formula; symmetry; theory; remark; result
Ti₂CrRu; No. 225; DFT-PBEsol; -; ΔEf -0.33 eV per atom
Sc₆MnZnN₂; No. 155; DFT-PBEsol; -; "electronic density of states near the Fermi level (within about 0.2 eV) 0.891 states/eV per atom; near-EF spin polarization -17.06 %; maximum atom-resolved spin moment 3.356 μ_B"
CaLaCo₂H₆; No. 225; DFT-r2SCAN; -; calculated band gap 0.00 eV
SbS; No. 194; DFT-PBEsol; -; "electronic density of states near the Fermi level (within about 0.2 eV) 0.412 states/eV per atom; mean magnitude of the group velocity on the Fermi surface 9.273 10⁵ m/s"
RbTl₂In₃F₁₂; No. 166; r2SCAN shifted to the HSE06 gap; -; "E_onset (direct absorption, α = 1/μm) 5.36 eV; calculated onset–gap separation (E_onset − E_gap) 0.16 eV; E_onset (direct absorption, α = 10/μm) 5.64 eV; direct-transition absorption coefficient α(589 nm) 0.00 per μm; maximum theoretical PV efficiency for a 0.5-micrometer-thick absorber (direct absorption only) 0.0 %"
Na₂BaSi₂O₆; No. 4; DFT-r2SCAN; -; ΔEf -2.86 eV per atom
KCmS₂; No. 166; r2SCAN+rVV10; -; electron effective mass m* 0.67 m₀
Na₂CdGeS₄; No. 82; AM05; -; ΔEf -0.76 eV per atom
Mo₆Mn₆C; No. 227; DFT-r2SCAN; -; "m(Mo) -0.12 μ_B; m(C) 0.06 μ_B"
In₂Ge₂O₇(110) [C2/m] covered by Pt(111) [Fm3̄m], fit 2; -; r2SCAN+rVV10; -; "shortest film–substrate distance 2.07 angstrom; interfacial dipole shift 0.317 eV"
amorphous SiO₂/HfO₂ stack with an oxide layer whose cations are 75% germanium and 25% polonium; -; DFT-r2SCAN; a learned potential made the glass; "added thickness 2.84 angstrom; (E − E_crystalline oxide) per cation 0.278 eV"
YAgTe₂; No. 113; r2SCAN+rVV10; -; "slope of ω(P) for the highest-energy phonon 7.3 cm-1/GPa; γi of the highest-frequency mode 2.10; lowest Grüneisen parameter among modes from 50 cm-1 upward 1.0; B 47 GPa"